Computed values

r²SCAN with HSE06 band edges predicts that O vacancy in Cu2SiO3 (Imm2) (site 4d at 0 0.13 0.25, in the growth that favours it most) (remark: further charges may be stable; By its imaginary polar vibration the perfect crystal would distort at 0 K, and these numbers are for the undistorted form) has a formation energy at the VBM for charge state 0 of 1.82 eV.
HSE06+D3(BJ) predicts that a 2D sheet of W₃Mo₂S₇Se₃ (Cm) (2L) has a computed VBM–CBM gap of 1.44 eV.
r2SCAN predicts that the (110) surface of ScRhZn₄ (F-43m) (outermost layer ScRhZn₂, subsurface 2 Zn and, on the other side, outermost layer 2 Zn, subsurface ScRhZn₂) has an avg. surface energy γs of 1.66 J/m^2 and an isotropic part of the mean tensile surface stress of 1.4 N/m.
r2SCAN gives BaAgAu₂Zn₂ (P-3m1) a DOS at EF with SOC of 0.27 per eV per atom.
r2SCAN gives GaPSSe₃ (P1) a cell volume per atom of 25.7 A^3/atom.
r2SCAN predicts that La₂Pt₃InSn₄ (P-4m2) has an absolute value of the nuclear quadrupole coupling constant of indium of 201 MHz and a maximum indium nuclear quadrupole resonance (NQR) frequency of 33.5 MHz.
HSE06 predicts that AcPtP (P6₃/mmc) has a computed VBM–CBM gap of 0.00 eV.
r2SCAN gives HgVF₆ (R-3) a convex hull distance ΔE_hull of 2 meV/atom, a cohesive energy Ec of 3.86 eV/atom, a ρ of 5.43 g cm⁻³ and a formation energy per atom including spin-orbit coupling of -2.549 eV/atom.
r2SCAN gives Ba₂Pt₃Sn₄Ge (P-4m2) an interband ε2 at 0.5 eV of 84, an interband ε2 at 0.75 eV of 52, an interband ε2 at 1 eV of 32, an interband ε2 at 1.25 eV of 31, an interband ε2 at 1.5 eV of 26 and an interband ε2 at 2 eV of 16.
r2SCAN gives LaPd₂Au (P4/mmm) a near-Fermi-level density of states (DOS, window half-width ≈ 0.2 eV) of 0.234 states/eV per atom and an average electron speed at the Fermi level of 6.129 10⁵ m/s.
r2SCAN gives TiVNiSi3 (Amm2) (on the lattice of TiNbNiSi3) an average nearest-neighbor distance of 2.528 angstrom and an avg. NN distance at the V site (12 neighbors) of 2.667 angstrom.
r2SCAN predicts that InAl₂N₃ (P3m1) (+2% [0001] uniaxial strain) has a lowest optical phonon frequency at Γ (imaginary shown as negative) of 112.6 cm⁻¹, a direction-averaged lattice contribution to the thermal conductivity at room temperature of 79.79 W/(m K), a κL (⊥ c, 300 K) of 97.91 W/(m K), a lattice contribution to the c-axis thermal conductivity at room temperature of 43.54 W/(m K) and a lattice thermal conductivity (κxx + κyy + κzz)/3 at room temperature with one isotope per element of 80.26 W/(m K).
PET-OMat-S (machine-learned potential) gives FeCo₅ (P-62m) a formation enthalpy of 0.02 eV/atom.
r²SCAN+U+rVV10 gives Tl2MnBr5 (Cm) a formation enthalpy of -0.90 eV/atom.
r²SCAN+rVV10 and HSE06 predicts that VO3 (C2/m) has an electronic dielectric constant of 3.69, an ionic permittivity of 9.19, a refractive index of 1.92, a birefringence δ of 0.462, an electronic zero-frequency reflectivity R(0) of 0.099 and an electronic polarizability of 6.14 Å³ per formula unit.
r²SCAN+rVV10 gives Au(001) on TiO2(001) (anatase structure) an interfacial separation of 2.15 angstrom.